compound; symmetry; method; result
monoclinic Ba2Mg4Si3GeO14; Pm, monoclinic; r2SCAN; cell volume per atom 14.3 Å^3/atom
hexagonal Ba5Al5Pb; P-6m2, hexagonal; r2SCAN; "average QTAIM charge of Ba 1.07 e; average QTAIM charge of Al -0.66 e; average QTAIM charge of Pb -2.07 e"